Simulation summary

tetragonal CdNa₂Cl₄ (I4̄2d) by r2SCAN+rVV10 => total spin moment per formula unit 0.00 μB
orthorhombic AlTcPr (Imma) by r2SCAN (remark: 4f moments left out) => total magnetization 0.00 μB per formula unit
orthorhombic TiLi₂O₃ (Fddd) by r2SCAN+U => total magnetic moment 0.00 μB/formula unit
Ta3Al3Bi4 (I-43d) by r2SCAN+rVV10 => magnetic moment 1.73 μB per formula unit
cubic Mn₇NaO₁₂ by r2SCAN => net magnetic moment per f.u. 26.0 μB
tetragonal BiRh₂Nb₂Sb (P4̄m2) by AM05 => total magnetic moment 0.00 μB per formula unit
Mg2Be3(PO4)3(OH) (Ccc2) by r2SCAN => net moment per formula unit 0.00 μB
Ti2FeAlO6 (Pmm2) by vdW-DF-C09 (remark: another spin order may be lower) => net magnetic moment per f.u. 5.54 μB
MoZn4In8Sn3Sb15Te (Cm) by r2SCAN+rVV10 (remark: the magnetic order is undecided) => magnetic moment 2.98 μB per formula unit
orthorhombic NbTe₃ (Cmcm) by optB86b-vdW => magnetic moment per formula unit 0.00 μB
orthorhombic MoO₃ (Fdd2) by r2SCAN => magnetic moment 0.00 μB per formula unit
tetragonal Pd₂SrSi₂ (P4/nmm) by r2SCAN => total magnetic moment per formula unit 0.00 μB
monoclinic Ti₂Sc₂O₇ (C2/m) by HSE06 => total spin moment 0.00 μB/formula unit
monoclinic ULiRbTe₃ (P2₁/m) by r2SCAN+rVV10 => total magnetization 0.00 μB per formula unit
orthorhombic MoC (Immm) by r2SCAN => magnetic moment per formula unit 0.00 μB
orthorhombic ZnSrSb₃ (Pbcm) by r2SCAN => net moment per formula unit 0.00 μB